Simulation summary

formula; space group; method; spectral reflectance R(λ) at 450 nm [%]; spectral reflectance R(λ) at 550 nm [%]; spectral reflectance R(λ) at 633 nm [%]; spectral reflectance R(λ) at 650 nm [%]
Ga2RhSr; No. 166; r²SCAN; 50; 50; 57; 57